| formula | space group | case | functional | remark | defect formation energy E^f for a mid-gap Fermi level [eV] |
|---|---|---|---|---|---|
| As1 P3 Sn2 Zn2 | C2 | Al(Sn), at the allowed chemical potentials that minimize its formation energy | r2SCAN with HSE06 band edges | - | 0.06 |
| Ga2Te3 | Cc | Sm on Ga's site, site 4a at 0 0.09 0, in the growth that favours it most | r2SCAN+rVV10 with HSE06 band edges | - | 1.63 |
| Bi3 La1 Te6 | P21/m | V(La), at the allowed chemical potentials that minimize its formation energy | r2SCAN+rVV10 with HSE06 band edges | further charges may be stable | 0.84 |
| Cd1 Cs1 H5 Rb2 | I4/mcm | Ba(Cs), μi fixed by the host's decomposition phases | r2SCAN with HSE06 band edges | - | 0.30 |
| 4H-AlN | P63mc | Be(Al), 2b site at fractional coordinates 1/3, 2/3, 0.25, optimal growth conditions for forming this defect | r2SCAN with HSE06 band edges | further charges may be stable | 1.21 |
| Al1 P1 Si1 | P3m1 | N(P), 1b site at fractional coordinates 1/3, 2/3, 0.09, optimal growth conditions for forming this defect | r2SCAN with HSE06 band edges | - | 1.78 |
| C2 Ca1 N2 S2 | C2/c | O(N), μi fixed by the host's decomposition phases | r2SCAN with HSE06 band edges | - | 1.52 |
| Ca2V2O7 | C2/m | F on O's site, site 4i at 0.39 0 0.71, in the growth that favours it most | r2SCAN with HSE06 band edges | further charges may be stable | 0.18 |
| Ag1 F1 S1 Sr1 | P4/nmm | V(S), at the allowed chemical potentials that minimize its formation energy | r2SCAN with HSE06 band edges | further charges may be stable; The perfect crystal gains by a distortion that a defect or a carrier set off in another calculation, so it is probably unstable at 0 K, and these numbers are for the undistorted form | 1.79 |
| Ag1 Cu1 Ga2 Se2 Te2 | C2 | F(Se), at the allowed chemical potentials that minimize its formation energy | r2SCAN+rVV10 with HSE06 band edges | - | 1.67 |
| smithsonite (ZnCO3) | R-3c | In on Zn's site, in the growth that favours it most | r2SCAN with HSE06 band edges | further charges may be stable | 0.18 |
| Sr2YAg5S6 | C2/m | Mg on Y's site, in the growth that favours it most | r2SCAN with HSE06 band edges | - | 0.20 |
| 15R-ZnS | R3m | Zn(i), at the allowed chemical potentials that minimize its formation energy | r2SCAN with HSE06 band edges | - | 2.21 |
| collinsite (Ca2Mg(PO4)2·2H2O) | - | Mg(i), at the allowed chemical potentials that minimize its formation energy | r2SCAN with HSE06 band edges | further charges may be stable | 5.15 |
| CaB5O8(OH)·H2O | P21/c | Be(B), Wyck. 4e, frac. coords 0.09 0.15 0.55, defect's lowest-energy growth limit | r2SCAN+rVV10 with HSE06 band edges | further charges may be stable | 0.42 |
| AgCuIn2S4 | I-42m | Mg on Cu's site, in the growth that favours it most | r2SCAN with HSE06 band edges | further charges may be stable | 0.07 |
| SrLaSbTe | R3m | Mg on La's site, in the growth that favours it most | r2SCAN+rVV10 with HSE06 band edges | - | 1.04 |
| La2 O9 Ti3 | C2/m | V(O), 2c site (0, 0, 0.5), most favorable growth conditions for this defect | r2SCAN with HSE06 band edges | further charges may be stable; The perfect crystal gains by a distortion that a defect or a carrier set off in another calculation, so it is probably unstable at 0 K, and these numbers are for the undistorted form | -2.99 |
| Ge1 Sn1 Te2 | R3m | Ga(Ge), at the allowed chemical potentials that minimize its formation energy | r2SCAN+rVV10 with HSE06 band edges | - | 0.40 |
| B2 Mg2 O5 | P-1 | Al(Mg), most favourable growth environment for this defect, position 2i, (x, y, z) = (0.23, 0.21, 0.35) | r2SCAN with HSE06 band edges | - | 0.09 |
| BaLaAuTeSe2 | Cmcm | Ba vacancy, in the growth that favours it most | r2SCAN+rVV10 with HSE06 band edges | - | 0.46 |
| α-Bi2O3 | P21/c | Bi vacancy, site 4e at 0.02 0.18 0.36, in the growth that favours it most | r2SCAN with HSE06 band edges | further charges may be stable | 1.20 |
| Ca3(PO4)2 | R-3m | interstitial H, in the growth that favours it most | r2SCAN with HSE06 band edges | - | 1.92 |
| Cu1 In1 Se3 Zr1 | Cmcm | Se(i), at the allowed chemical potentials that minimize its formation energy | r2SCAN with HSE06 band edges | further charges may be stable | 2.35 |